Calculated properties

CsNaU2O7 in P4/mmm by r²SCAN shifted to the HSE06 gap+SOC → E_onset (direct absorption, α = 1/μm) 3.69 eV, calculated optical absorption onset relative to Eg 0.67 eV, E_onset (direct absorption, α = 10/μm) 4.20 eV, direct optical absorption coefficient α at λ = 589 nm 0.00 per μm, ideal solar conversion efficiency of a 0.5 micron thick PV cell without phonon-assisted absorption 0.7 %